Computed values

Sc4Pd2CuAg (space group R-3m) by r2SCAN -> conventional cell volume (hexagonal axes, 24 atoms) 435.1 Å³
BeAl2GeN4 (space group I-42m) by r2SCAN -> conventional cell volume (Z = 2) 157.8 Å³
PdCu (space group R-3m) by MEAM (force field) -> conventional cell volume (hexagonal axes) 77.80 Å³, number of formula units Z 3
MgCN2 (magnesium carbodiimide) (space group R-3m) by HSE06 -> conventional cell volume (hexagonal axes) 130.9 Å³, number of atoms in the cell 12
CuCdPS4 (space group I-4) by r2SCAN -> conventional cell volume 306.6 Å³, number of formula units Z 2
MgAu2SnSe4 (space group I-4) by HSE06 -> conventional cell volume 431.6 Å³, number of formula units Z 2
Zr2ON2 (space group P1) by r2SCAN -> conventional cell volume 363.9 Å³, number of atoms in the cell 30
Mn2Sc3AlO8 (space group P21/m) by r2SCAN+U -> conventional cell volume 297.4 Å³, number of formula units Z 2
TaNbS (space group P4/nmm) by r2SCAN+rVV10 -> conventional cell volume 101.3 Å³, number of formula units Z 2, volume per atom 16.89 Å³
magnesite (magnesium carbonate) by WC -> conventional cell volume (hexagonal axes) 279.5 Å³, number of atoms in the cell 30
Fr3VOF5 (space group I4mm) by r2SCAN+U -> conventional cell volume 441.2 Å³, number of formula units Z 2
Sc5Co4Ni (space group P4/mmm) by PBEsol -> conventional cell volume 146.4 Å³, number of formula units Z 1
Ra2BaWO6 (space group Fm-3m) by HSE06 -> conventional cell volume 704.4 Å³, number of formula units Z 4
GeSi (space group P63mc) by r2SCAN -> conventional cell volume 255.6 Å³, number of formula units Z 6, volume per atom 21.30 Å³
AlN (space group Fm-3m) by PBE -> conventional cell volume 67.87 Å³, number of atoms in the cell 8
CoIr3Si4 (space group Pm) by PBEsol -> conventional cell volume 106.7 Å³, number of formula units Z 1